Computed values

SnPtSe$_3$ (space group P1), Cm ordering; MACE-MPA-0 (machine-learned potential) (remark: doubtful: it includes the strain energy of another functional's geometry); energy relative to the C2/m order 76.44 meV/atom
Ni$_2$Pt$_3$Fe (space group P1), Cm ordering; r2SCAN+rVV10 (remark: doubtful: it includes the strain energy of another functional's geometry); energy relative to the C2/m order -19.32 meV/atom